Computed values

We ran r²SCAN on Ru<sub>4</sub>MgSc<sub>3</sub> in R-3m, rhombohedral and found that its resistivity × MFP, worst axis is 11.4 ×10⁻¹⁶ Ω m². We ran HSE06+SOC on holes in CsLiSO4 in Pnma and found that its peak relaxation-time-normalized power factor at 300 K is 10 ×10¹⁰ W/(m K² s), its peak relaxation-time-normalized power factor at 600 K is 13 ×10¹⁰ W/(m K² s) and its peak relaxation-time-normalized power factor at 900 K is 13 ×10¹⁰ W/(m K² s). We ran r²SCAN on Pt<sub>3</sub>Tm<sub>5</sub> in P6<sub>3</sub>/mcm, hexagonal and found that its number of electrons per f.u. not assigned to any atom is 0.04. We ran r²SCAN+rVV10 on TaCuS<sub>3</sub> in P2<sub>1</sub>/m, monoclinic and found that its Pugh's ductility index (B/G) is 2.17, its longitudinal speed of sound is 3.47 km/s, its transverse elastic wave velocity v<sub>t</sub> is 1.85 km/s, its mean sound speed is 2.07 km/s, its Debye temperature (Θ<sub>D</sub>) is 227 K and its κ<sub>L</sub>,min is 0.54 W/m-K. We ran GGA-PBEsol on Cu<sub>2</sub>AsTe in P-6m2, hexagonal and found that its volume per atom is 17.6 Å³/atom. We ran r²SCAN on a neutral In vacancy in antiperovskite Sc3InC in Pm-3m (In-rich) and found that its defect formation energy is 4.30 eV. When GdTlTe<sub>2</sub> in R-3m, rhombohedral is calculated with r²SCAN+rVV10, the distance to the convex hull is 0.0 meV/atom, the cohesive energy is 4.13 eV per atom, the theoretical density is 7.40 g/cc and the formation energy per atom including spin-orbit coupling is -1.180 eV per atom. In the lab, GdTlTe2 (R-3m) shows a density of 7.26 g/cm³ (α-NaFeO2 type, X-ray density). We ran r²SCAN+rVV10 on orthorhombic Ag2SbSiTe4 in Fmm2 and found that its volume per atom is 31.6 Å³/atom.